[GGA-PBEsol] Nb3Ga2C (P4_132, No. 213): calculated highest occupied to lowest unoccupied eigenvalue gap = 0.000 eV
[r²SCAN] YAlGe (Cmcm, No. 63): ΔE_f = -0.72 eV/atom
[r2SCAN+U] GaPuO3 (Pnma): calculated band gap E_g = 1.37 eV
[r2SCAN+rVV10] C4H4Li2O6 (C2, No. 5): conduction-band effective mass = 4.50 mₑ